Computed values

compound & symmetry & theory & result \\
\hline
YbP2O4Cl & Imma & r2SCAN & unit cell volume (32 atoms) 747.2 Å³; volume per atom 23.35 Å³ \\
Ba8Sb4OH2 & I4/mmm & MACE-MPA-0 (machine-learned potential) & unit cell volume (Z = 2) 1052 Å³; volume per atom 35.06 Å³ \\
Ta6GaSi & Pm-3 & PBEsol & unit cell volume 132.8 Å³; number of atoms in the cell 8 \\
CaY2S4 & P2/m, #10 & r2SCAN+rVV10 & unit cell volume 175.1 Å³; number of formula units Z 1; volume per atom 25.01 Å³ \\
B2 HfCo & - & PBE & unit cell volume 31.48 Å³; number of atoms in the cell 2; volume per atom 15.74 Å³ \\
Fe3Co2Ni & P-3m1, #164 & rSCAN & unit cell volume 68.21 Å³; number of formula units Z 1 \\
La2PdCuZn4 & Amm2, #38 & HSE06 & cell volume 319.4 Å³; number of formula units Z 2 \\
ThCr2Si2-type BaRh2As2 & - & SevenNet-l3i5 (machine-learned potential) & unit cell volume (10 atoms) 219.9 Å³; volume per atom 21.99 Å³ \\
MgCu2SiS2Se2 & Fmm2 & PBEsol & volume of the unit cell (Z = 4) 633.8 Å³ \\
WS2O & P4/mmm, #123 & PET-OMAD-S (machine-learned potential) & unit cell volume 82.48 Å³; number of formula units Z 1 \\
Ge3HfSi2N8 & C2 & PET-MAD-S 1.6+D3(BJ) (machine-learned potential) & unit cell volume (Z = 2) 309.2 Å³ \\
Ba4Mn2Fe2O9 & P2, #3 & r2SCAN & unit cell volume (17 atoms) 259.9 Å³ \\
LaMoO4F & C2/m, #12 & r2SCAN & unit cell volume 521.1 Å³; number of formula units Z 4 \\
Na2InAl & I-4m2, #119 & PET-MAD-S 1.6 (machine-learned potential) & unit-cell volume (8 atoms) 180.3 Å³ \\
Co4Al3Fe & P4/mmm, #123 & EAM (force field) & unit-cell volume 101.0 Å³; number of atoms in the cell 8 \\
Sr3Mg3Ag8 & Immm, #71 & r2SCAN & unit cell volume (28 atoms) 661.4 Å³ \\